compound & symmetry & system & experimental value & theory & remark & result \\
\hline
Sr3V2O8 & R-3m & (11-20) surface & - & r2SCAN & - & surface formation energy 0.8 J/m² \\
WCr4Ga & F-43m & - & - & r2SCAN & - & unscreened free-carrier plasma energy ħω_p 4.65 eV; lowest-energy plasmon 18.47 eV; negative of the ratio of the real to the imaginary part of the permittivity at 633 nm 0.08; α_s (opaque sample) 38 %; VLT (10 nm film) 12 %; average interband ε₂ between 800 and 2500 nm 34 \\
wollastonite-type CaGeO3(010) surface & - & outermost layer Ge, subsurface CaO & - & r2SCAN & - & surface formation energy 1.1 J/m² \\
K2Mn(SO4)F3 & P21/c & - & - & r2SCAN+U shifted to the HSE06 gap & - & zero-frequency electronic refractive index 1.54; high-frequency relative permittivity 2.37; refractive index at 589 nm 1.56; optical birefringence (λ → ∞) 0.063; optical anisotropy Δn (589 nm) 0.075; Abbe value 44 \\
ottemannite Sn2S3 & - & - & band gap = 1.09 eV & G0W0 with spin-orbit coupling & - & calculated energy band gap 1.2 eV \\
CuAm2(SO4)2(TeO3)2 & P-1 & - & - & r2SCAN+U & - & d_NN(S–O) 1.46 Å; d_NN(Te–O) 1.89 Å; d_NN(Cu–O) 1.95 Å; d_NN(Am–O) 2.36 Å \\
Ta2AlC MAX phase & P63/mmc & spin-orbit: if heavy & - & Ziman's formula (on r2SCAN's electron-phonon coupling, with PBEsol's spin-orbit correction) & - & temperature coefficient of the phonon-limited resistivity at 300 K (r2SCAN, with any spin-orbit correction) 0.410 % per K \\
ordered In0.5Al3.5NP3 & Pmm2 & [010] axis strained uniaxially by -1.2% & - & GFN1-xTB (tight binding) & - & total energy per atom referenced to zero strain 0.783 meV per atom; σ (uniaxial, tension positive) -1.068 GPa \\
Sc4Co2PdZn & R-3m & - & - & r2SCAN & metallic, and in good metals electrons carry most of the heat & bulk/shear modulus ratio 1.85; longitudinal sound velocity 5.40 km/s; transverse acoustic velocity 3.03 km/s; v_m 3.37 km/s; Debye temperature 390 K; κ_ph,min 0.97 W/(m K) \\
RhSBr & C2/m & - & - & r2SCAN+rVV10 & - & E_f -0.6 eV per atom \\
RbAgIBr6 & Imm2 & - & - & r2SCAN+rVV10 & - & d_NN(Ag–Br) 2.53 Å; d_NN(I–Br) 2.64 Å; d_NN(Rb–Br) 3.40 Å \\
Ba2ErRuO6 & Fm-3m & - & - & r2SCAN & 4f levels left out & E_hull 0.0 meV per atom; crystal density 7.39 g/cm3; net magnetic moment excluding 4f moments 0.00 μB per formula unit \\
ScZrAs2 & R-3m & - & - & r2SCAN & - & stiffness coefficient c11 192 GPa; stiffness coefficient c12 54.4 GPa; stiffness coefficient c13 77.4 GPa; stiffness coefficient c33 170 GPa; stiffness coefficient c44 87.1 GPa; stiffness coefficient c14 28.9 GPa \\
Ru2AlB2 & Cmmm & - & - & r2SCAN & - & average volume per atom 11 Å^3/atom \\
RbYS4(110) surface & P4/nbm & - & - & r2SCAN+rVV10 & - & surface formation energy 0.5 J/m² \\
Cs2MoOBr5(100) surface & I4mm & 7.5 Å thick layer & - & HSE06 & - & surface electron affinity 4.1 eV \\